Simulation summary

formula & space group & theory & result \\
\hline
ZnSiAsP & I212121 & r²SCAN & C11 135 GPa; C12 57.1 GPa; C13 61.9 GPa; C22 135 GPa; C23 61.9 GPa; C33 133 GPa \\
As₂EuZn₂ & P3̄m1, No. 164 & r²SCAN & C11 126 GPa; C12 33.6 GPa; C13 36.2 GPa; C33 105 GPa; C44 32.9 GPa; C14 8.9 GPa \\
BaTiNb2O8 & C2/m & r²SCAN & C44 35.3 GPa; C55 26.3 GPa; C66 28.2 GPa; C15 -21.3 GPa; C25 -7.1 GPa; C35 -7.6 GPa \\
In₂Sc₃Zn₄ & C2/m, No. 12 & r²SCAN & C11 132 GPa; C12 48.5 GPa; C13 37.2 GPa; C22 157 GPa; C23 56.2 GPa; C33 155 GPa \\